Calculated properties

| Compound | Space group | Functional | Result |
|---|---|---|---|
| ZnZr3Hf3Sb2 | P-62m, No. 189 | r²SCAN | states at the Fermi level per eV per atom of its element (Hf 5d) 0.53; states at the Fermi level per eV per atom of its element (Zr 4d) 0.65; states at the Fermi level per eV per atom of its element (Zn 3d) 0.030; states at the Fermi level per eV per atom of its element (Sb 5s) 0.005; states at the Fermi level per eV per atom of its element (Sb 5p) 0.054 |
| AgRhY3 | C2/m, No. 12 | r²SCAN | states at the Fermi level per eV per atom of its element (Y 4d) 0.96; states at the Fermi level per eV per atom of its element (Rh 4d) 0.21; states at the Fermi level per eV per atom of its element (Ag 4d) 0.075 |
| AgCuZnGeTe4 | I-4 | r2SCAN+rVV10 | states at the Fermi level per eV per atom of its element (Ag 4d) 0.016; states at the Fermi level per eV per atom of its element (Cu 3d) 0.041; states at the Fermi level per eV per atom of its element (Zn 3d) 0.001; states at the Fermi level per eV per atom of its element (Ge 4s) 0.018; states at the Fermi level per eV per atom of its element (Ge 4p) 0.002; states at the Fermi level per eV per atom of its element (Te 5s) 0.001 |
| InAuCe | P-62m, No. 189 | r²SCAN | states at the Fermi level per eV per atom of its element (Ce 5d) 0.60; states at the Fermi level per eV per atom of its element (Ce 4f) 0.27; states at the Fermi level per eV per atom of its element (Au 5d) 0.045; states at the Fermi level per eV per atom of its element (In 5s) 0.019; states at the Fermi level per eV per atom of its element (In 5p) 0.34 |